First-principles data

Calculations on triclinic Mn<sub>2</sub>NbO<sub>24</sub>P<sub>6</sub>V<sub>3</sub> in #1 with r²SCAN+U yield a theoretical energy gap of 1.49 eV. With r²SCAN+rVV10, we obtain for the (11-20) face of rhombohedral tellurium in #148 (Te termination above Te and Te, from the bulk band edges) a surface electron affinity of 4.37 eV. Experimentally, Te (P3121) has a surface electron affinity of 4.44 eV (298 K). Calculations on the (001) face of tetragonal Al<sub>2</sub>Cd<sub>2</sub>Ni<sub>3</sub> in #139 (no spin) with r2SCAN yield an electron work function of 4.03 eV. With r2SCAN, we obtain for the point defect Sn<sub>Si</sub> in amorphous silicon-oxygen (33.3 at.% Si and 66.7 at.% O) (mean over sites) (remark: the same calculation in HSE06 failed its lab check; a learned potential made the glass) an ε(0/+1) − E<sub>v</sub> of -0.34 eV, an ε(−1/0) − E<sub>v</sub> of 4.54 eV, an ε(−2/−1) − E<sub>v</sub> of 4.99 eV and an ε(−2/0) − E<sub>v</sub> of 4.77 eV. With r2SCAN, we obtain for monoclinic F<sub>7</sub>PaTl<sub>3</sub> in #8 a site-resolved magnetic moment (Pa) of 0.76 μB. With r²SCAN+rVV10, we obtain for amorphous Hf<sub>0.53</sub>Sr<sub>0.47</sub>O<sub>1.53</sub> (remark: a learned potential made the glass) a specific heat capacity in the harmonic approximation at 100 K of 0.154 J g⁻¹ K⁻¹, a specific heat capacity in the harmonic approximation at 150 K of 0.216 J g⁻¹ K⁻¹, a specific heat capacity in the harmonic approximation at 200 K of 0.261 J g⁻¹ K⁻¹, a specific heat capacity in the harmonic approximation at 250 K of 0.294 J g⁻¹ K⁻¹, a specific heat capacity in the harmonic approximation at 300 K of 0.317 J g⁻¹ K⁻¹ and a specific heat capacity in the harmonic approximation at 400 K of 0.345 J g⁻¹ K⁻¹. Calculations on monoclinic CuPdY in #12 with r2SCAN yield an average atomic basin volume of yttrium from Bader analysis of 15.5 Å³, an average atomic basin volume of palladium from Bader analysis of 23.3 Å³ and an average atomic basin volume of copper from Bader analysis of 17.1 Å³. Calculations on EuF2 in Fm-3m with B3LYP yield a theoretical energy gap of 2.56 eV.